Calculated properties

Calculations on SnZr3S (space group Pnma) with r2SCAN meta-GGA yield an interband ε2 (3 eV) of 14 and an interband ε2 (5 eV) of 8.5.
Calculations on Rb3CaP2O8 (space group C2/m) with r2SCAN meta-GGA yield an electron density of states mass of 1.4 m_e, an effective density of conduction states at 300 K of 4e+19 per cm³, a hole mass of 4.3 m_e, a hole density of states mass of 7.4 m_e, an effective density of valence states at 300 K of 5.1e+20 per cm³ and a distance to the next valence band of its spin of 0.02 eV.
Calculations on hexagonal Al2BaO4 (space group P63) with r2SCAN meta-GGA yield an energy above hull of 0.0 meV/atom, a cohesive energy of 6.27 eV/atom and a density of 4.07 g/cm³.
With r2SCAN meta-GGA, we obtain for Pt3BaSi (space group P4mm) an electrons per atom (filled shells, Ba 5p) of 6.0, a band centre from the Fermi level (filled shells, Ba 5p) of -12.99 eV, an electrons per atom (filled shells, Pt 5d) of 9.1, a band centre from the Fermi level (filled shells, Pt 5d) of -3.41 eV, an electrons per atom (filled shells, Si 3p) of 2.9 and a band centre from the Fermi level (filled shells, Si 3p) of -4.52 eV.
With r2SCAN meta-GGA, we obtain for ZnCuF4 (space group Cmmm) a gap slope with pressure of -0.7 meV/GPa, a theoretical gap slope with log volume of 0.08 eV, a theoretical least direct gap slope with log volume of 0.07 eV, a log moment slope with log volume of 0.02 and a hydrostatic bulk modulus of 123 GPa.
Calculations on YCuAs2 (space group P4/nmm) with r2SCAN meta-GGA yield a wavelength (dip in reflectance) of 490 nm and a reflectance (dip in reflectance) of 38 %.
Calculations on CoNiSe4 (space group P2/m) with r2SCAN+rVV10 yield an elastic constant (C44) of 40.3 GPa, an elastic constant (C55) of 13.0 GPa, an elastic constant (C66) of 17.6 GPa, an elastic constant (C15) of 2.3 GPa, an elastic constant (C25) of -5.6 GPa and an elastic constant (C35) of 11.1 GPa.
Calculations on Sn2Ir2Mg (space group P-3m1) (biaxial ε∥ = +1.5%, (11-20) plane) with DFT (PBEsol) yield a volume of 18.9 Å³ per atom.